DFT results

La2Cu [R-3m] by PET-OMat-S (machine-learned potential) (remark: without LO-TO splitting) -> top optical phonon 137 cm⁻¹
InTe [Fm-3m] by vdW-DF2 (remark: without LO-TO splitting) -> top optical phonon 53 cm⁻¹